First-principles data

[PBEsol+DMFT] VSiP (P4/nmm), in the unit cell of TaSiP: Sommerfeld coefficient = 2.730 mJ/(mol K²)
[PBEsol+DMFT] TiPtZn (P4/nmm): Sommerfeld coefficient = 4.746 mJ/(mol K²)
[PBEsol+DMFT] NiSn4 (Fmmm): Sommerfeld coefficient = 6.110 mJ/(mol K²)
[PBEsol+DMFT] TiFeIrIn (F-43m): Sommerfeld coefficient = 2.764 mJ/(mol K²)
[PBEsol+DMFT] Ti2V2C3N (R-3m): Sommerfeld coefficient = 10.480 mJ/(mol K²)
[PBEsol+DMFT] PtNiTe4 (P2/m): Sommerfeld coefficient = 7.794 mJ/(mol K²)
[PBEsol+DMFT] (101) Ta3WRu2 surface (P4/mmm), film 9.0 angstroms in thickness: Sommerfeld coefficient = 12.498 mJ/(mol K²)
[PBEsol+DMFT] TiVWMn (F-43m): Sommerfeld coefficient = 13.668 mJ/(mol K²)
[PBEsol+DMFT] TiS (P63/mmc): Sommerfeld coefficient = 4.818 mJ/(mol K²)
[PBEsol+DMFT] MgZrCo (Cmcm): Sommerfeld coefficient = 5.202 mJ/(mol K²)
[PBEsol+DMFT] Ni5GaSe2 (I4/mmm), nanosheet, 2-layer: Sommerfeld coefficient = 12.936 mJ/(mol K²)
[PBEsol+DMFT] CrIr3 (Pm-3m), shear strain of +2.25% between the [110] and [001] directions: Sommerfeld coefficient = 16.320 mJ/(mol K²)
[PBEsol+DMFT] ScFe4Au (F-43m): Sommerfeld coefficient = 196.02 mJ/(mol K²)
[PBEsol+DMFT] Hf4TiN4 (I4/m): Sommerfeld coefficient = 12.564 mJ/(mol K²)
[PBEsol+DMFT] VMoFe2 (P4/mmm), (110) surface, 3.9 Å film: Sommerfeld coefficient = 18.884 mJ/(mol K²)
[PBEsol+DMFT] PrTiGe (P4/nmm): Sommerfeld coefficient = 12.582 mJ/(mol K²)
[PBEsol+DMFT] PtNi8 (I4/mmm), (100) surface, 7.5 Å film: Sommerfeld coefficient = 229.05 mJ/(mol K²)
[PBEsol+DMFT] LiRu3C (Pm-3m), in the unit cell of LiFe3C: Sommerfeld coefficient = 13.725 mJ/(mol K²)
[PBEsol+DMFT] MnFe3S4 (P-42m): Sommerfeld coefficient = 47.048 mJ/(mol K²)
[PBEsol+DMFT] NbCo4Ag5 (P4/mmm): Sommerfeld coefficient = 317.4 mJ/(mol K²)
[PBEsol+DMFT] ScRuIn5 (P4/mmm): Sommerfeld coefficient = 7.385 mJ/(mol K²)
[PBEsol+DMFT] (001) CoCrP2 surface (P21/m), film 11.6 angstroms in thickness: Sommerfeld coefficient = 14.376 mJ/(mol K²)
[PBEsol+DMFT] RuNi3Cu4 (P-4m2): Sommerfeld coefficient = 41.904 mJ/(mol K²)
[PBEsol+DMFT] (10-10) Nb2CrFe3 surface (P63/mmc), film 4.2 angstroms in thickness: Sommerfeld coefficient = 51.510 mJ/(mol K²)